Calculated properties

formula; symmetry; theory; remark; total magnetic moment [μB per formula unit]
BiCdIrO6; P-31c; r²SCAN; -; 0.00
In2 Pu1; Cmmm, orthorhombic; LDA; not the ground state; 0.00
Cr1 Fe1 Si2; Fm-3m, cubic; GGA-PBEsol; another spin order may be lower; 1.39
Os2 Si1 Ti1; Fm-3m, cubic; r²SCAN; -; 0.00
Be2 Ge2 U1; I4/mmm, tetragonal; GGA-PBE; -; 2.27
B8 Fe1 V1; P2/m, monoclinic; GGA-PBE; -; 0.00
Cr1 Ni9 Sc2; P4/mmm, tetragonal; AM05+SOC; another spin order may be lower; 0.83
I2 O1 W1; P-1, triclinic; r2SCAN+rVV10; -; 0.00
Ni3 Pt2; I4/mmm, tetragonal; LDA; -; 2.37
Bi2CoMnO6; C2/c; r2SCAN+U; -; 6.0
ScNb3Fe8; R3m; r²SCAN; -; 16.15
PbSbO2Cl; Cmcm; r²SCAN; -; 0.00
Hf3 N5 Th1; Cmcm, orthorhombic; r²SCAN; -; 0.00
MnAuIn; I4mm; GGA-PBEsol; another spin order may be lower; 3.59
scheelite-type UGeO₄; -; PBEsol+U; other calculations of this phase find no net moment; 2.00
Cl6 Mg2 Zn1; P-31m, trigonal; r2SCAN+rVV10; -; 0.00